Computed values

Task: estimate the DFT-r2SCAN result for LaPd$_2$ (space group Cmcm).
Answer: zz component of the La electric-field-gradient tensor in its principal axis system -8.77 ×10²¹ V/m², EFG asymmetry (La) 0.21, magnitude of C$_Q$(La) 43.7 MHz and highest zero-field quadrupole resonance frequency of the La nuclei 9.32 MHz

Task: estimate the DFT-HSE06 result for Au$_2$AgSn$_2$ (space group P$\bar{3}$m1).
Answer: computed bandgap energy 0.00 eV

Q: What does DFT-r2SCAN give for the La$_3$RuN$_4$S(111) surface (space group Pnma)?
A: The surface energy is 0.86 J/m2.

Q: What does DFT-PBEsol give for Ag$_2$Cd$_2$I$_3$Cl$_3$ (space group Cm)?
A: The E$_f$ is -0.69 eV atom⁻¹.

Q: What does r2SCAN+rVV10 give for Au (110) on SrIn$_2$P$_2$ (10$\bar{1}$0) (remark: this method failed a lab check: work of separation)?
A: The ideal work of separation is 1.33 J/m2.

Task: estimate the DFT-r2SCAN result for BaMnSbSe$_4$ (space group Pnnm).
Answer: ρ$_{calc}$ 4.56 g cm⁻³, energy above the lowest-energy combination of other phases 28 meV/atom and cohesive energy 3.63 eV atom⁻¹

Task: estimate the DFT-PBEsol result for MgRuRhSi (space group F-43m).
Answer: electron-phonon resistivity at 300 K 3.6 μΩ cm

Q: What does r2SCAN+U give for MnTi(SO$_4$)$_3$ (space group R3c)?
A: The r.m.s. amplitude of thermal vibration of Mn along the c-axis at T = 298 K is 0.092 Å, the √⟨u_⊥c²⟩ of Mn at 298 K is 0.099 Å, the r.m.s. amplitude of thermal vibration of Ti along the c-axis at T = 298 K is 0.066 Å, the √⟨u_⊥c²⟩ of Ti at 298 K is 0.076 Å, the r.m.s. amplitude of thermal vibration of S along the c-axis at T = 298 K is 0.076 Å and the √⟨u_⊥c²⟩ of S at 298 K is 0.087 Å.